Simulation summary

When SrMg2Bi2 [P-3m1] is calculated with HSE06 + spin-orbit coupling, the undoped conductivity over relaxation time (a, 300 K) is 5.2e-05 ×10¹⁸ per Ω m s, the undoped conductivity over relaxation time (a, 600 K) is 0.020 ×10¹⁸ per Ω m s, the undoped conductivity over relaxation time (a, 900 K) is 0.25 ×10¹⁸ per Ω m s, the undoped conductivity over relaxation time (c, 300 K) is 5.7e-05 ×10¹⁸ per Ω m s, the undoped conductivity over relaxation time (c, 600 K) is 0.015 ×10¹⁸ per Ω m s and the undoped conductivity over relaxation time (c, 900 K) is 0.16 ×10¹⁸ per Ω m s.